Computed values

r2SCAN meta-GGA run on Ag2AsO6V (P-1, #2) finished: gap slope with pressure = 13.7 meV/GPa, theoretical gap slope with log volume = -0.74 eV, theoretical least direct gap slope with log volume = -0.64 eV, hydrostatic bulk modulus = 53.9 GPa
r2SCAN meta-GGA run on TlV5S8 (thallium vanadium sulfide) (Cm, #8) finished: gap slope with pressure = -7.1 meV/GPa, theoretical gap slope with log volume = 0.46 eV, theoretical least direct gap slope with log volume = -0.30 eV, log moment slope with log volume = 0.47, hydrostatic bulk modulus = 65.1 GPa
r2SCAN+U run on KNiCl3 (potassium nickel chloride) (P63cm, #185) finished: gap slope with pressure = -29.9 meV/GPa, theoretical gap slope with log volume = 0.62 eV, theoretical least direct gap slope with log volume = 0.69 eV, log moment slope with log volume = 0.04, hydrostatic bulk modulus = 20.9 GPa
r2SCAN+U run on FeNiO5P (Pnma, #62) finished: gap slope with pressure = 2.1 meV/GPa, theoretical gap slope with log volume = -0.32 eV, theoretical least direct gap slope with log volume = -0.27 eV, log moment slope with log volume = 0.06, hydrostatic bulk modulus = 151 GPa